First-principles data

Crystal	Symmetry	Case	Functional	Calculated E<sub>gap</sub> [eV]
La<sub>6</sub>MgGe<sub>2</sub>	Immm	-	r2SCAN	0.00
EuPo	Fm-3m	-	PBEsol+U	0.18
LaIn(PO4)2	P-3	-	HSE06	6.28
Sr2IrNbO6	P21/m, no. 11	-	HSE06	1.88
CsTl<sub>2</sub>MoBr<sub>8</sub>	P2/m	-	HSE06	0.45
Sr2Ca2SbBiO	I4mm	-	DD-r²SCANH	1.59
C<sub>4</sub>H<sub>10</sub>F<sub>4</sub>GeS<sub>2</sub>	P2<sub>1</sub>/c	at 6 GPa	HISS	6.60
Zr<sub>8</sub>Ir<sub>5</sub>Ag<sub>3</sub>Sn<sub>6</sub>Sb<sub>2</sub>	I-43m	-	HSEsol	1.06
Cs<sub>4</sub>Ta<sub>2</sub>S<sub>11</sub>	Pca2<sub>1</sub>	-	HSE06	2.65
TlGa2UBr8	P2/m, no. 10	-	HSE06	0.83
YPtSn<sub>3</sub>	Cmmm	-	r2SCAN	0.00
Sc<sub>2</sub>Ti<sub>2</sub>O<sub>7</sub>	C2/c	-	r²SCANh	4.20